Calculated properties

At the DFT (r2SCAN) level, AlPd₃Zn₂ (Cmmm) shows a unit-cell volume (Z = 4) of 336.5 Å³ and a volume per atom of 14.02 Å³.
According to PET-OMAD-S (machine-learned potential), LaS₂Tl (R3m) has a volume of the unit cell (hexagonal axes, 12 atoms) of 334.3 Å³ and a volume per atom of 27.86 Å³.
At the r²SCAN+U level, Ni3SiO5 (P-31m) shows a cell volume V of 213.3 Å³ and a number of formula units Z of 2.
According to DFT (PBE), PbSi₅Sn₂ (Cmm2) has a unit cell volume of 419.9 Å³ and a number of atoms in the cell of 16.